compound	symmetry	system	theory	computed band gap [eV]
Ti$_{2}$Si	Immm	-	HSE06	0.0
TlGaGeSiO6	I41/a	-	HSE06	5.5
Cd$_{3}$Mg$_{3}$Se$_{5}$Te	P3m1	-2.4% uniaxial strain along [0001]	LDA	0.4
HgCdSe2	R3m	-	HSE12s	0.6